crystal, space group, case, method, result
Al2Ge2O7, C2/c, "temperature: 300, mass of: O, mass: 73.0", "Boltzmann equation in the hybrid HSE06, with O's mass set to 73", "relative coherence contribution to the lattice thermal conductivity at room temperature (BTE, HSE06, mass of one element modified) 6.08 %; Γ_4ph/Γ_total of heat-carrying modes (300 K, BTE, HSE06, modified mass for one element) 11.0 %; phonon mean free path at 50% cumulative lattice thermal conductivity at room temperature (BTE, HSE06, one element's mass changed) 85.5 nm; a-axis lattice thermal conductivity at room temperature (BTE, HSE06, atomic mass of one element modified) 6.56 W m-1 K-1; BTE-calculated LTC along the b axis at room temperature using the HSE06 hybrid functional with one element assigned a different mass 6.07 W m-1 K-1; κ_ph parallel to c at room temperature from the Peierls–Boltzmann equation at the HSE06 level, with one element assigned a different mass 6.97 W m-1 K-1"
V2SiO4, Pnma, "Vac_V⁰ defect, under V-rich growth conditions, 4a site at x = 0, y = 0, z = 0", r2SCAN+U, defect formation energy 1.2 eV